DFT results

DFT-PBEsol run on HfRhPt (No. 194) finished: bulk elastic modulus = 226 GPa
DFT (r2SCAN) run on Sr4CaF10 (I4/m) finished: bulk elastic modulus = 77 GPa
DFT (r2SCAN) run on calciborite (calcium metaborate) finished: bulk elastic modulus = 119 GPa
DFT (r2SCAN) run on Ti2AuAl3 (R-3m) finished: bulk elastic modulus = 128 GPa
PET-OMat, Reuss's bound at 300 K, on a structure that the potential relaxed and DFT didn't run on spinel zinc gallate (No. 227) finished: bulk elastic modulus = 159 GPa; vs measured: bulk modulus 233 GPa (spinel)
DFT (r2SCAN) run on Ta3Cu2 (I4/mmm) finished: bulk elastic modulus = 195 GPa
MACE-MPA-0 (machine-learned potential) run on NbRh₂Al₆ (No. 69) finished: bulk elastic modulus = 150 GPa
DFT-PBEsol run on Ti₅Co₂ZnC₅ (No. 123) finished: bulk elastic modulus = 227 GPa